DFT results

Crystal  Space group  System  Theory  Remark  Result
Ca2Pt4GeSi3  P-4m2, #115  -  r2SCAN meta-GGA  -  E above hull 8 meV atom⁻¹; cohesive energy (E_coh) 5.44 eV per atom; DOS at the Fermi level 0.39 per eV per atom; bare linear specific-heat coefficient γb 9.1 mJ/(mol K²); ρ_calc 9.54 g/cm^3; heat of formation with spin-orbit effects included -0.950 eV per atom
ScRhSn  P6_3/mmc, #194  -  r2SCAN meta-GGA  -  E above hull 38 meV atom⁻¹; cohesive energy (E_coh) 5.11 eV per atom; DOS at the Fermi level 0.42 per eV per atom; bare linear specific-heat coefficient γb 2.97 mJ/(mol K²); ρ_calc 7.99 g/cm^3; heat of formation with spin-orbit effects included -0.862 eV per atom
SrCa3Ru4P4  I4mm, #107  -  PBEsol+DMFT  -  linear specific heat coefficient γ 16.76 mJ/(mol K²)
Sr2La4Sb3O2  I4/mmm, #139  -  r²SCAN+rVV10  -  E above hull 33 meV atom⁻¹; cohesive energy (E_coh) 5.17 eV per atom; DOS at the Fermi level 0.25 per eV per atom; bare linear specific-heat coefficient γb 6.5 mJ/(mol K²); ρ_calc 5.91 g/cm^3; heat of formation with spin-orbit effects included -1.997 eV per atom
V2CrS4Se2  P3m1, #156  +2.25% biaxial strain in the (0001) plane  PBEsol+DMFT  -  linear specific heat coefficient γ 29.088 mJ/(mol K²)
Y4Co7Si6  Im-3m, #229  -  r2SCAN meta-GGA  -  E above hull 136 meV atom⁻¹; cohesive energy (E_coh) 5.12 eV per atom; DOS at the Fermi level 0.61 per eV per atom; bare linear specific-heat coefficient γb 24.5 mJ/(mol K²); ρ_calc 6.07 g/cm^3
NbVSe4  C2/m, #12  -  PBEsol+DMFT  -  linear specific heat coefficient γ 33.162 mJ/(mol K²)
V2MoSe6  P-6m2, #187  +2% uniaxial strain along [11-20]  PBEsol+DMFT  -  linear specific heat coefficient γ 31.311 mJ/(mol K²)
ZrNiIr  P6_3/mmc, #194  -  r2SCAN meta-GGA  -  E above hull 0.0 meV atom⁻¹; cohesive energy (E_coh) 6.53 eV per atom; DOS at the Fermi level 0.53 per eV per atom; bare linear specific-heat coefficient γb 3.75 mJ/(mol K²); ρ_calc 12.66 g/cm^3; heat of formation with spin-orbit effects included -0.704 eV per atom
CrSnO4  P21/c  -  r²SCAN+U  -  entropy of lattice vibrations at 50 K 3.6 J/(mol K); entropy of lattice vibrations at 100 K 18.0 J/(mol K); entropy of lattice vibrations at 200 K 58.2 J/(mol K); entropy of lattice vibrations at 298 K 96.6 J/(mol K); entropy of lattice vibrations at 600 K 184.2 J/(mol K); entropy of lattice vibrations at 1000 K 256.2 J/(mol K)
Sc5Ga5Al2  C2/m, #12  -  r2SCAN meta-GGA  -  E above hull 73 meV atom⁻¹; cohesive energy (E_coh) 4.05 eV per atom; DOS at the Fermi level 0.46 per eV per atom; bare linear specific-heat coefficient γb 13.1 mJ/(mol K²); ρ_calc 4.68 g/cm^3
amorphous Te71Sn15Ge14  -  -  r²SCAN+rVV10  a learned potential made the glass  phonon entropy at room temperature 5.99 k_B per atom; zero-point vibrational energy 17.7 meV atom⁻¹